1. La-Mg-Pt-Sn compound LaMg2PtSn in I4mm, #107: DFT-r2SCAN E above hull 36 meV atom⁻¹, cohesive energy 4.04 eV atom⁻¹, density of states at the Fermi energy 0.42 per eV per atom, unenhanced Sommerfeld coefficient γ 4.90 mJ/(mol K²), crystal density 6.96 g/cm^3, formation energy per atom including spin-orbit coupling -0.767 eV atom⁻¹
2. AgAs2Ga3Se2 in P-4m2, #115: DFT-r2SCAN heat capacity C_v at 50 K 68.0 J/(mol K), heat capacity C_v at 100 K 129.6 J/(mol K), heat capacity C_v at 200 K 176.0 J/(mol K), heat capacity C_v at 298 K 188.0 J/(mol K), heat capacity C_v at 600 K 196.8 J/(mol K), heat capacity C_v at 1000 K 198.4 J/(mol K)
3. PdAu5Cu4 in Cmmm: PBEsol+DMFT electronic specific-heat coefficient γ 6.33 mJ/(mol K²)
4. IrNiSe4 in C2/m, sheet, 3 layers: PBEsol+DMFT electronic specific-heat coefficient γ 8.052 mJ/(mol K²)
5. Hf-Nb-Fe compound Hf5NbFe4 in P4/mmm, #123: DFT-r2SCAN E above hull 77 meV atom⁻¹, cohesive energy 5.77 eV atom⁻¹, density of states at the Fermi energy 0.51 per eV per atom, unenhanced Sommerfeld coefficient γ 11.9 mJ/(mol K²), crystal density 12.24 g/cm^3, formation energy per atom including spin-orbit coupling -0.089 eV atom⁻¹
6. Zr-In compound ZrIn3 in I4/mmm, #139: DFT-r2SCAN E above hull 0.0 meV atom⁻¹, cohesive energy 3.56 eV atom⁻¹, density of states at the Fermi energy 0.32 per eV per atom, unenhanced Sommerfeld coefficient γ 3.04 mJ/(mol K²), crystal density 8.08 g/cm^3
7. NiRuAs in P21/m: DFT-r2SCAN E above hull 64 meV atom⁻¹, cohesive energy 4.78 eV atom⁻¹, density of states at the Fermi energy 0.53 per eV per atom, unenhanced Sommerfeld coefficient γ 3.72 mJ/(mol K²), crystal density 10.07 g/cm^3
8. GeNb3S6 in P6_3/mcm, #193: DFT-r2SCAN entropy of lattice vibrations at 50 K 22 J/(mol K), entropy of lattice vibrations at 100 K 71 J/(mol K), entropy of lattice vibrations at 200 K 176 J/(mol K), entropy of lattice vibrations at 298 K 258 J/(mol K), entropy of lattice vibrations at 600 K 421 J/(mol K), entropy of lattice vibrations at 1000 K 546 J/(mol K)
9. Cr3Co5 in Cmmm: DFT-r2SCAN E above hull 173 meV atom⁻¹, cohesive energy 4.09 eV atom⁻¹, density of states at the Fermi energy 0.59 per eV per atom, unenhanced Sommerfeld coefficient γ 11.04 mJ/(mol K²), crystal density 8.05 g/cm^3
10. Ca-Ag-Al compound Ca4AgAl3 in Pmm2, #25: DFT-r2SCAN E above hull 50 meV atom⁻¹, cohesive energy 3.00 eV atom⁻¹, density of states at the Fermi energy 0.60 per eV per atom, unenhanced Sommerfeld coefficient γ 11.28 mJ/(mol K²), crystal density 2.62 g/cm^3
11. Mg-Sc-Ru compound MgSc2Ru in P4/mmm, #123, fixed MgSc2Zr cell: PBEsol+DMFT electronic specific-heat coefficient γ 5.004 mJ/(mol K²)
12. V-Mo-Pd compound V2MoPd9 in P4/mmm, #123: DFT-r2SCAN E above hull 38 meV atom⁻¹, cohesive energy 4.50 eV atom⁻¹, density of states at the Fermi energy 0.66 per eV per atom, unenhanced Sommerfeld coefficient γ 18.8 mJ/(mol K²), crystal density 10.81 g/cm^3
13. Mn-Pd compound MnPd4 in I4/m, #87: DFT-r2SCAN E above hull 9 meV atom⁻¹, cohesive energy 4.22 eV atom⁻¹, density of states at the Fermi energy 0.97 per eV per atom, unenhanced Sommerfeld coefficient γ 11.40 mJ/(mol K²), crystal density 10.71 g/cm^3
14. Ti5Ru in Cmmm: PBEsol+DMFT electronic specific-heat coefficient γ 21.222 mJ/(mol K²)
15. lanthanum niobium silicide LaNbSi3 in P6_3/mmc, #194: DFT-r2SCAN E above hull 7 meV atom⁻¹, cohesive energy 5.55 eV atom⁻¹, density of states at the Fermi energy 0.51 per eV per atom, unenhanced Sommerfeld coefficient γ 6.00 mJ/(mol K²), crystal density 5.37 g/cm^3
16. ordered Ga0.2Al0.8As0.4P0.6 in I-4m2, #119: PET-OMAD-S (machine-learned potential) lowest optical phonon frequency at Γ (imaginary shown as negative) 67.99 cm-1, average linear thermal expansion coefficient at room temperature 2.806 ppm/K, Grüneisen γ(300 K) 0.379, C_p at room temperature 43.16 J/(mol K), S(298.15 K) 52.28 J/(mol K)